DFT results

[r²SCAN shifted to the HSE06 gap] trigonal SrRu₂O₆ in P3̄1m, #162: refractive index at long wavelengths = 2.52, electronic permittivity = 6.35, refractive index at 589 nm = 2.90, birefringence at long wavelengths = 0.470, birefringence at 589 nm = 0.716, onset of direct absorption at 1 per μm = 2.48 eV
[r2SCAN] 3C-SiC, S diffusing interstitially, q=0 (remark: r2SCAN's barrier changed by +0.32 eV from the smaller supercell to the larger, so it may not be converged in the cell's size; this method missed its lab check): migration barrier (in all three dimensions) = 1.29 eV
[r2SCAN] orthorhombic Sm₂CuAs₃O in Pnma, #62: states at the Fermi level = 0.11 per eV per atom
[r2SCAN] HfZr2Pt4Sb4 in I-42m, at 300 K: cubic forces at classical thermal displacements percent of harmonic = 14, four phonon percent of heat carrying phonons scattering = 3, tunnelling percent of conductivity = 1
[PET-MAD-S 1.6 (machine-learned potential)] hexagonal ScMoC₂ in P6₃/mmc, #194: shear modulus (Hill average) = 146.8 GPa, Young's modulus (Hill average) = 367.2 GPa, elastic constant C11 = 437.8 GPa, elastic constant C12 = 168.3 GPa, elastic constant C13 = 145.9 GPa, elastic constant C33 = 415.2 GPa
[r²SCAN+SOC] SrIr2O6 in P-31m (remark: doubtful: the run may have ended in a false, metastable or unconverged electronic or spin state): density of states within about 0.2 eV of the Fermi level = 0.360 states/eV per atom, largest spin moment on one atom = 0.145 μB, largest orbital moment on one atom, in size = 0.013 μB
[MACE-MPA-0 (machine-learned potential)] Hf2Fe2In in P4/mbm: elastic constant C44 = 73.60 GPa, Poisson's ratio (Hill average) = 0.292, longitudinal speed of sound in a polycrystal = 3.986 km/s, transverse speed of sound in a polycrystal = 2.159 km/s, elastic Debye temperature = 279.2 K
[r2SCAN] rhombohedral MgSi₃S₂ in R3̄m, #166: density = 2.39 g/cm³, energy above competing phases = 33 meV/atom, cohesive energy = 4.34 eV/atom